Simulation summary

[PET-MAD-S 1.6+D3(BJ) (machine-learned potential)] Bi2Se2ICl (P3m1, #156): unit cell volume = 382.4 Å³, number of formula units Z = 2
[vdW-DF3-opt2] Pt2Si3Ge (Pm): unit cell volume = 99.07 Å³, number of formula units Z = 1
[r2SCAN meta-GGA] YAuZn4 (P-6m2, #187): unit cell volume = 103.6 Å³, number of formula units Z = 1, volume per atom = 17.27 Å³
[r2SCAN meta-GGA] gamma-CuI: unit cell volume (Z = 4) = 218.6 Å³, volume per atom = 27.32 Å³
[HSEsol] MnCo (Pmma, #51): cell volume V = 38.39 Å³, number of formula units Z = 2
[r2SCAN meta-GGA] Sn5S2Se2Te (C2/m, #12): unit-cell volume = 549.3 Å³, number of formula units Z = 2, volume per atom = 27.47 Å³
[PET-OMat-S (machine-learned potential)] As2S2Se (Pnnm, #58): unit cell volume (10 atoms) = 244.7 Å³, volume per atom = 24.47 Å³
[r2SCAN meta-GGA] NaHo9Si6O26 (P3, #143): cell volume = 502.3 Å³, number of atoms in the cell = 42
[optB88-vdW] ZrPtS2Se2 (Pm, #6): cell volume V (6 atoms) = 134.0 Å³
[r2SCAN meta-GGA] Cu2TaO4 (Ccc2, #37): unit cell volume = 321.2 Å³, number of formula units Z = 4
[DFT (PBEsol)] Zr2Pd (I4/mcm, #140): cell volume (12 atoms) = 234.4 Å³
[r2SCAN+rVV10] ZrSiTe (P4/nmm, #129) (remark: doubtful: it relaxed to a cell whose proportions differ from the given one's by over 8%): volume of the unit cell = 134.0 Å³, number of atoms in the cell = 6
[DFT (PBE)] HfSiO4 (Cmmm): unit cell volume = 125.0 Å³, number of atoms in the cell = 12
[r2SCAN+D3(BJ)] Nb3S4 (P-3m1, #164): volume of the unit cell (Z = 1) = 118.5 Å³
[r2SCAN+rVV10] C8H8Cl2N4Pd (P-1): volume of the unit cell = 513.4 Å³, number of formula units Z = 2, volume per atom = 11.16 Å³
[DFT (PBEsol)] Ag2AlGaSe4 (Pc, #7): cell volume = 387.3 Å³, number of formula units Z = 2
[DFT (PBE)] Ti4VCN4 (R3m, #160): unit cell volume (hexagonal axes, 30 atoms) = 285.0 Å³
[vdW-DF] spinel ZnIn2O4: conventional cell volume = 779.5 Å³, number of atoms in the cell = 56
[SevenNet-0 (machine-learned potential)] LaCuF6 (R-3m, #166): unit cell volume (hexagonal axes, 24 atoms) = 294.6 Å³
[DFT (PBEsol)] LiCaHSnO4 (P21, #4): cell volume V = 197.5 Å³, number of atoms in the cell = 16, volume per atom = 12.34 Å³
[PET-OMAD-S (machine-learned potential)] MoRu (Pmma): conventional cell volume (Z = 2) = 57.13 Å³
[r2SCAN meta-GGA] Ni3RhPt2 (P3m1, #156): unit cell volume = 78.61 Å³, number of atoms in the cell = 6, volume per atom = 13.10 Å³
[DFT (PBEsol)] Pb2HfTiO6 (P4/mmm): unit cell volume = 131.1 Å³, number of atoms in the cell = 10, volume per atom = 13.11 Å³
[r2SCAN meta-GGA] LaVO3 (Pnma): unit cell volume = 240.6 Å³, number of atoms in the cell = 20
[r2SCAN+U+rVV10] LiVO2F (Cc, #9): unit-cell volume = 191.0 Å³, number of atoms in the cell = 20, volume per atom = 9.550 Å³
[r2SCAN meta-GGA] Ba2LaRhO6 (C2/m, #12): volume of the conventional unit cell = 311.7 Å³, number of formula units Z = 2, volume per atom = 15.58 Å³
[DFT (PBE)] Ni6Sn4C (P63/mmc): conventional cell volume (22 atoms) = 328.5 Å³
[r2SCAN meta-GGA] CrCoP (Pnma, #62): unit cell volume = 137.9 Å³, number of atoms in the cell = 12
[DFT (PBEsol)] Ca2GeS4 (P21/m): cell volume (14 atoms) = 309.5 Å³
[DFT (PBEsol)] InAg3O2 (R-3m, #166): unit cell volume (hexagonal axes) = 328.7 Å³, number of formula units Z = 3
[HSE06 hybrid DFT] Ti6Sn2O (Fm-3m, #225): unit cell volume = 569.9 Å³, number of formula units Z = 4
[DFT (PBEsol)] AgHg2GaO4 (P2/m, #10): unit-cell volume (8 atoms) = 113.9 Å³